Calculated properties

Compound; Symmetry; Theory; Layer work function [eV]; Layer net moment [μB per formula unit]; Layer thickness between outermost nuclei [Å]; Layer strain when freed [%]; Layer spacing in the crystal [Å]; Shortest contact between layers [Å]
MnCuCl4; P2/m, no. 10; r2SCAN+U+rVV10; 6.80; 4; 2.96; 0.0; 5.79; 3.55